| compound | space group | theory | result |
|---|---|---|---|
| monoclinic Er₅B₂O₆F₉ | #15 | DFT (r2SCAN) | unit cell volume (Z = 4) 971.5 Å³; volume per atom 11.04 Å³ |
| monoclinic Ti₃VSi₂Ge₂ | #6 | DFT (r2SCAN) | unit cell volume 119.4 Å³; number of formula units Z 1 |
| monoclinic Nb₂Au₂SeS₅ | #8 | DFT-PBEsol | unit cell volume 364.1 Å³; number of formula units Z 2 |
| triclinic potassium lithium rhenium bromide (KLi₂ReBr₈) | #2 | r2SCAN+rVV10 | unit cell volume 335.5 Å³; number of formula units Z 1 |
| Heusler InNi₂Mg | #225 | DFT-PBE | unit cell volume (16 atoms) 237.3 Å³ |
| hexagonal calcium gold indium silicide (Ca₃AuIn₃Si₂) | #189 | DFT (r2SCAN) | unit cell volume (9 atoms) 208.0 Å³ |
| monoclinic ZrMgLi₂Se₃S | #6 | DFT-PBEsol | unit cell volume 154.6 Å³; number of formula units Z 1 |
| W6AlSiC4 | P-6m2 | DFT-PBE | unit cell volume 148.2 Å³; number of formula units Z 1 |
| triclinic beryllium manganese aluminum oxide (BeMnAl₂O₆) | #2 | DFT (r2SCAN) | unit cell volume (20 atoms) 169.4 Å³ |
| orthorhombic tungsten gallium boride (WGa₂B₂) | #44 | MACE-MPA-0 (machine-learned potential) | unit cell volume 125.4 Å³; number of atoms in the cell 10 |
| Cs2SrTa2O7 | I4/mmm | DFT (r2SCAN) | unit cell volume (24 atoms) 389.5 Å³; volume per atom 16.23 Å³ |
| monoclinic PtGeS₄ | #12 | r2SCAN+rVV10 | unit cell volume (12 atoms) 234.4 Å³ |
| zincblende gallium antimonide | - | SCAN | unit cell volume 227.2 Å³; number of atoms in the cell 8 |
| monoclinic GaSr₂SiAs | #11 | DFT (r2SCAN) | unit cell volume 292.6 Å³; number of formula units Z 2; volume per atom 29.26 Å³ |
| tetragonal cesium copper bismuth iodide (Cs₂CuBiI₆) | #123 | DFT-PBE | unit cell volume 450.5 Å³; number of atoms in the cell 10 |
| triclinic CuAsN₂ | #1 | DFT-PBEsol | unit cell volume (16 atoms) 185.6 Å³ |
| tetragonal Sn₇Zn₁₆TiSi₈As₃₂ | #81 | r2SCANh | unit cell volume (64 atoms) 1479 Å³; volume per atom 23.11 Å³ |
| Li2SbOF5 | P31 | MACE-MPA-0 (machine-learned potential) | unit cell volume 320.7 Å³; number of formula units Z 3 |
| triclinic tungsten osmium sulfide (W₃OsS₄) | #2 | hybrid DFT (HSE06) | unit cell volume 256.0 Å³; number of formula units Z 2; volume per atom 16.00 Å³ |
| La3MnN5 | I4/mcm | DFT-PBE | unit cell volume 531.0 Å³; number of formula units Z 4 |
| cubic cesium platinum iodide (Cs₃PtI) | #221 | r2SCAN+rVV10 | unit cell volume 263.9 Å³; number of atoms in the cell 5 |
| orthorhombic tantalum niobium carbide (TaNbC) | #62 | DFT-PBEsol | unit cell volume 163.9 Å³; number of atoms in the cell 12 |
| Pb | Im-3m | BEEF-vdW | unit cell volume (2 atoms) 66.28 Å³; volume per atom 33.14 Å³ |
| monoclinic bismuth iridium oxide (Bi₂IrO₅) | #6 | r2SCAN+rVV10 | unit cell volume (Z = 8) 871.7 Å³; volume per atom 13.62 Å³ |
| rhombohedral cadmium zinc telluride (CdZn₅Te₆) | #160 | optB86b-vdW | unit cell volume (hexagonal axes, Z = 3) 1073 Å³ |
| trigonal sodium gallium molybdenum oxide (NaGaMo₂O₈) | #164 | DFT (r2SCAN) | unit cell volume (Z = 1) 172.8 Å³; volume per atom 14.40 Å³ |
| triclinic Sn₂SiGe₃Se₁₂ | #1 | MACE-MPA-0 (machine-learned potential) | unit cell volume (Z = 1) 532.5 Å³ |
| 3R-RhCuO₂ | - | r2SCAN+U | unit cell volume (hexagonal axes) 140.9 Å³; number of atoms in the cell 12 |
| rhombohedral gold titanium nitride (AuTi₅N₄) | #166 | DFT (r2SCAN) | unit cell volume (hexagonal axes) 330.9 Å³; number of formula units Z 3; volume per atom 11.03 Å³ |
| tetragonal vanadium tantalum niobium carbide (VTaNbC₃) | #99 | DFT (LDA) | unit cell volume 122.3 Å³; number of formula units Z 2 |
| rhombohedral Ga₄NAs₃ | #160 | CHGNet 0.3.0 (machine-learned potential) | unit cell volume (hexagonal axes) 491.2 Å³; number of formula units Z 3 |
| tetragonal intermetallic Ir₂PtNi | #119 | AM05 | unit cell volume (Z = 2) 106.7 Å³ |